First-principles data

r²SCAN+rVV10 predicts that trigonal I1 Pd2 Te2 (P-3m1, #164) has a magnetic moment of 0.00 μB/atom.
r2SCAN predicts that tetragonal B1 Si1 V1 (I41/amd, #141) has a magnetic moment of 0.00 μB/atom.
r2SCAN gives tetragonal F3 Zr1 (P4/n, #85) a magnetic moment of 0.00 μB/atom.
r²SCAN+rVV10 gives orthorhombic Cl2 Cs1 I5 Sb2 (Fmm2, #42) a magnetic moment of 0.00 μB/atom.
r2SCAN predicts that perovskite YGaO3 (Pnma) has a magnetic moment of 0.00 μB/atom.
r²SCAN+rVV10 gives BaPbSe2 (R-3m) a magnetic moment of 0.00 μB/atom.
r2SCAN predicts that Hf2Zr3O10 (Imm2) has a magnetic moment of 0.00 μB/atom.
r2SCAN gives γ-FeO(OH) (Cmc21, #36) a magnetic moment of 0.00 μB/atom.
r2SCAN gives cubic Cu2 Mg1 O4 (Fd-3m, #227) a magnetic moment of 0.57 μB/atom.
LDA predicts that Cu8Zn15Te6 (P-4m2) has a magnetic moment of 0.00 μB/atom.
r2SCAN predicts that cubic Ga1 Li1 Mg2 (Fm-3m, #225) has a magnetic moment of 0.00 μB/atom.
r²SCAN+rVV10 predicts that orthorhombic Pt1 Se1 Sn1 (Pca21, #29) has a magnetic moment of 0.00 μB/atom.
HSEsol predicts that monoclinic Cu2 S3 Te1 (Cc, #9) has a magnetic moment of 0.00 μB/atom.
HSE06 gives cubic Cl6 Cs2 Li1 Sc1 (Fm-3m, #225) a magnetic moment of 0.00 μB/atom.
r2SCAN predicts that Ti5Sb3 (I4/mcm) (remark: the magnetic order is undecided) has a magnetic moment of 0.13 μB/atom.
r2SCAN predicts that thortveitite-type Lu2Si2O7 has a magnetic moment of 0.00 μB/atom.
PBEsol predicts that tetragonal Au1 La1 Sb2 (P4/nmm, #129) has a magnetic moment of 0.00 μB/atom.
r²SCAN+rVV10 predicts that chalcopyrite CdGeAs2 (I-42d, #122) has a magnetic moment of 0.00 μB/atom.
r2SCAN predicts that La5CuCd4 (P4/mmm) has a magnetic moment of 0.06 μB/atom.
r2SCAN predicts that hexagonal Mo1 N2 V1 (P63/mmc, #194) has a magnetic moment of 0.00 μB/atom.
r2SCAN predicts that trigonal Ba2 H3 I1 (P-3m1, #164) has a magnetic moment of 0.00 μB/atom.
r2SCAN gives tetragonal F7 K3 Th1 (P4/mbm, #127) a magnetic moment of 0.00 μB/atom.
r²SCAN+rVV10 predicts that monoclinic As1 Mo1 Nb2 Te3 (P21/m, #11) has a magnetic moment of 0.00 μB/atom.
r²SCAN+U+rVV10 gives orthorhombic Ba2 Co1 I1 O3 (Pmc21, #26) a magnetic moment of 0.00 μB/atom.